Ba3Ta2O8 [R-3m] by MACE-MPA-0 (machine-learned potential) -> cell volume (hexagonal axes, Z = 3) 718.4 Å³
Hf2Mn3Al [R-3m, rhombohedral] by r²SCAN -> cell volume (hexagonal axes) 293.4 Å³, number of formula units Z 3
CdHg2ZnTeS3 [Amm2, orthorhombic] by PET-MAD-S 1.6 (machine-learned potential) -> cell volume 422.4 Å³, number of atoms in the cell 16
Y2ZnS [Cmcm, orthorhombic] by r²SCAN -> cell volume 357.8 Å³, number of formula units Z 4